DFT results

BaRuRhAs2 (space group I-4m2, No. 119); DFT (r2SCAN); EFG Vzz (Ba): -9.63 ×10²¹ V/m²; EFG asymmetry parameter η at the Ba site: 0.00; Ba quadrupolar coupling constant CQ (absolute value): 54.9 MHz; highest pure quadrupole resonance frequency of barium: 27.5 MHz; EFG Vzz (Ru): 0.59 ×10²¹ V/m²; EFG asymmetry parameter η at the Ru site: 0.00
LaAgAuSi2 (space group I-4m2); DFT (r2SCAN); EFG Vzz (Si): -1.28 ×10²¹ V/m²